DFT results

C1 Sc3 Sn1 [Pm-3m, No. 221] by DFT (r2SCAN) => mean linear expansion coefficient α at 100 K 4.4 ppm/K, mean linear expansion coefficient α at 200 K 7.2 ppm/K, mean linear expansion coefficient α at room temperature 8.4 ppm/K, mean linear expansion coefficient α at 400 K 9.0 ppm/K, mean linear expansion coefficient α at 500 K 9.3 ppm/K, mean linear expansion coefficient α at 700 K 9.6 ppm/K
C11b WSi2 by DFT (r2SCAN) => mean linear expansion coefficient α at 100 K 2.6 ppm/K, mean linear expansion coefficient α at 200 K 5.3 ppm/K, mean linear expansion coefficient α at room temperature 6.4 ppm/K, mean linear expansion coefficient α at 400 K 6.8 ppm/K, mean linear expansion coefficient α at 500 K 7.1 ppm/K, mean linear expansion coefficient α at 700 K 7.3 ppm/K; vs measured: linear thermal expansion coefficient 7.9 10⁻⁶/K (273 to 1473 K)
Ni1 O6 Ta2 [P42/mnm, No. 136] by r2SCAN+U => mean linear expansion coefficient α at 100 K 3.2 ppm/K, mean linear expansion coefficient α at 200 K 5.2 ppm/K, mean linear expansion coefficient α at room temperature 6.4 ppm/K, mean linear expansion coefficient α at 400 K 7.0 ppm/K, mean linear expansion coefficient α at 500 K 7.4 ppm/K, mean linear expansion coefficient α at 700 K 7.8 ppm/K
double perovskite Ca3TeO6 by DFT (r2SCAN) => mean linear expansion coefficient α at 100 K 3.9 ppm/K, mean linear expansion coefficient α at 200 K 7.4 ppm/K, mean linear expansion coefficient α at room temperature 9.0 ppm/K, mean linear expansion coefficient α at 400 K 9.9 ppm/K, mean linear expansion coefficient α at 500 K 10.3 ppm/K, mean linear expansion coefficient α at 700 K 10.7 ppm/K
arsenopyrite-type RuSbS by DFT (r2SCAN) => mean linear expansion coefficient α at 100 K 3.4 ppm/K, mean linear expansion coefficient α at 200 K 6.0 ppm/K, mean linear expansion coefficient α at room temperature 6.8 ppm/K, mean linear expansion coefficient α at 400 K 7.2 ppm/K, mean linear expansion coefficient α at 500 K 7.4 ppm/K, mean linear expansion coefficient α at 700 K 7.5 ppm/K
Cu2 La1 [P6/mmm, No. 191] by DFT (r2SCAN) => mean linear expansion coefficient α at 100 K 9.5 ppm/K, mean linear expansion coefficient α at 200 K 11.7 ppm/K, mean linear expansion coefficient α at room temperature 12.2 ppm/K, mean linear expansion coefficient α at 400 K 12.4 ppm/K, mean linear expansion coefficient α at 500 K 12.6 ppm/K, mean linear expansion coefficient α at 700 K 12.7 ppm/K
Bi2 Cu2 O4 Se2 Y1 [I4/mmm, No. 139] by r2SCAN+rVV10 => mean linear expansion coefficient α at 100 K 8.1 ppm/K, mean linear expansion coefficient α at 200 K 11.3 ppm/K, mean linear expansion coefficient α at room temperature 12.4 ppm/K, mean linear expansion coefficient α at 400 K 12.9 ppm/K, mean linear expansion coefficient α at 500 K 13.1 ppm/K, mean linear expansion coefficient α at 700 K 13.3 ppm/K